First-principles data

We ran MGGAC on Sn2SeTe (Pmn21) (on the lattice of Ge2SeTe) and found that its N(E) within ~0.2 eV of E_F is 0.040 states/eV per atom. When TaZrMn4 (F-43m) (on the lattice of HfZrMn4) is calculated with rev-vdW-DF2+SOC, the N(E) within ~0.2 eV of E_F is 1.289 states/eV per atom, the max. atomic spin moment m_s is 0.839 Bohr magnetons and the max. abs. orbital moment on a single atom is 0.004 Bohr magnetons. We ran WC on ZrSi2 (Cmcm) (-3% biaxial strain in the (001) plane) and found that its N(E) within ~0.2 eV of E_F is 0.205 states/eV per atom, its energy difference ΔE with respect to the unstrained lattice is 25.02 meV atom⁻¹ and its mean biaxial stress (tension positive) is -8.262 GPa. When LaLiMgPd2 (I-4m2) (+1.6% uniaxial strain parallel to [100]) is calculated with hybrid DFT (HSE06), the N(E) within ~0.2 eV of E_F is 0.447 states/eV per atom. We ran GAM on Zr6Mo (R-3) and found that its N(E) within ~0.2 eV of E_F is 1.309 states/eV per atom. We ran DFT (r2SCAN) on Fe2Pd5Pt2(010) surface (C2/m) (d_slab = 3.8 Å) and found that its N(E) within ~0.2 eV of E_F is 0.671 states/eV per atom and its spin polarization near E_F is -26.71 %. When Pd3Pt3Rh(0001) surface (R-3) (d_slab = 9.0 Å) is calculated with DFT (PBEsol), the N(E) within ~0.2 eV of E_F is 2.016 states/eV per atom. When a (10-11) film of MgZr2 (about 14 Å thick, with Cd for the outermost Mg) is calculated with DFT (r2SCAN), the N(E) within ~0.2 eV of E_F is 0.752 states/eV per atom.